Calculated properties

We ran GGA-PBEsol on the Zr(Ta) defect (site 1 of 2) in Ta4SnC2As in No. 187 (1-in-16 replacement) and found that its density of states within about 0.4 eV of the Fermi energy is 0.399 states/eV per atom.
When antiferroelectric orthorhombic PbHfO3 is calculated with vdW-DF2, the G (polycrystalline average) is 73.0 GPa, the E (polycrystalline average) is 181 GPa, the ν (polycrystalline) is 0.240, the c11 is 189 GPa, the c12 is 69.7 GPa and the c13 is 53.0 GPa.
When 193Ir Mössbauer spectroscopy of ScCoIrSi2 in No. 119 is calculated with r²SCAN, the isomeric shift of iridium referred to Ir metal is 0.61 mm/s.
We ran r²SCAN on CoPtH6 in No. 148 and found that its wavenumber of the lowest-lying optical phonon at the Brillouin zone centre (negative if imaginary) is 168.9 1/cm.
When LuRh3B2 in P6/mmm is calculated with r²SCAN, the reflectivity (450 nm) is 48 %, the reflectivity (550 nm) is 54 %, the reflectivity (633 nm) is 57 % and the reflectivity (650 nm) is 58 %.
When RhCu2Al3 in No. 164 is calculated with GGA-PBEsol, the density of states within about 0.2 eV of the Fermi energy is 0.229 states/eV per atom, the modulus of rigidity (Hill average) is 63.59 GPa, the Young's modulus (Voigt–Reuss–Hill average) is 168.3 GPa, the c11 is 273.2 GPa, the c12 is 121.7 GPa and the c13 is 81.76 GPa.
When Ti2MoIr in Fm-3m is calculated with r²SCAN, the average volume of titanium atoms by Bader partitioning is 9.3 Å^3, the average volume of molybdenum atoms by Bader partitioning is 18.1 Å^3 and the average volume of iridium atoms by Bader partitioning is 23.4 Å^3.
When 193Ir Mössbauer spectroscopy of Ca2IrGe3 in No. 69 is calculated with r²SCAN, the isomeric shift of iridium referred to Ir metal is 0.40 mm/s.
When Ba2InZrO6 in No. 225 is calculated with r²SCAN, the elastic constant C11 is 241 GPa, the elastic constant C12 is 74.9 GPa and the elastic constant C44 is 59.5 GPa.
We ran r²SCAN on Y6AgGe2 in P-62m and found that its occupation n_4d per Y atom is 2.0, its centre of gravity of the occupied Y 4d states with respect to the Fermi energy is -1.52 eV, its occupation n_4d per Ag atom is 9.7, its centre of gravity of the occupied Ag 4d states with respect to the Fermi energy is -5.35 eV, its occupation n_4s per Ge atom is 1.4 and its centre of gravity of the occupied Ge 4s states with respect to the Fermi energy is -8.27 eV.
When Ba2InF8 in C2/m is calculated with r²SCAN, the mean net atomic charge of Ba from Bader analysis is 1.74 e, the mean net atomic charge of In from Bader analysis is 2.20 e and the mean net atomic charge of F from Bader analysis is -0.71 e.
We ran r²SCAN on ThCr2Si2-type BaCo2As2 in I4/mmm and found that its maximum local moment m_max is 1.13 Bohr magnetons, its spontaneous magnetization is 0.00 T, its absolute DOS spin polarization at EF is 0.00 % and its energy advantage of parallel spin alignment over the best alternative arrangement is -8 meV per magnetic atom.